{"compound": "LiCu2I3", "space_group": "Cmc2_1, #36", "method": "r2SCAN+rVV10", "volume of the unit cell [Å³]": 680.6, "number of atoms in the cell": 24}
{"compound": "NaMgSbI6", "space_group": "P312", "method": "PBEsol", "unit cell volume (Z = 1) [Å³]": 340.4}
{"compound": "Cu3IrCd8", "space_group": "Pm-3m, #221", "method": "HISS", "conventional cell volume [Å³]": 250.3, "number of atoms in the cell": 12}
{"compound": "Sr4PBiO", "space_group": "I4mm, #107", "method": "PBEsol", "cell volume V [Å³]": 399.6, "number of formula units Z": 2, "volume per atom [Å³]": 28.54}
{"compound": "Zr2Ga", "space_group": "I4/mcm, #140", "method": "HSE06", "unit cell volume [Å³]": 243.9, "number of atoms in the cell": 12}
{"compound": "CdY3N", "space_group": "Pm-3m, #221", "method": "TM", "unit cell volume (5 atoms) [Å³]": 110.9}
{"compound": "C12H38CuO14S8", "space_group": "P-1, #2", "method": "r2SCAN+rVV10", "unit cell volume [Å³]": 695.7, "number of atoms in the cell": 73}
{"compound": "m-HfO2", "method": "r2SCAN", "unit cell volume (Z = 4) [Å³]": 138.4}
{"compound": "RuAsTe", "space_group": "P21", "method": "r2SCAN", "cell volume V [Å³]": 239.1, "number of atoms in the cell": 12}
{"compound": "Be4HgS5", "space_group": "R3m, #160", "method": "PBEsol", "cell volume (hexagonal axes) [Å³]": 479.9, "number of atoms in the cell": 30, "volume per atom [Å³]": 16.00}
{"compound": "HfC", "space_group": "P6_3/mmc, #194", "method": "rev-vdW-DF2", "unit cell volume (Z = 2) [Å³]": 51.80}
{"compound": "Hf3Pt2", "space_group": "C2/m, #12", "method": "HSEsol", "remark": "doubtful: this method may have relaxed the cell to another structure than the given one", "cell volume (10 atoms) [Å³]": 206.7, "volume per atom [Å³]": 20.67}